Simulation summary

Crystal	Symmetry	Theory	Cohesive energy by diffusion Monte Carlo [eV per atom]
NaSi2N3	Cmc21	diffusion Monte Carlo on cohesion (with LDA's fixed nodes)	5.395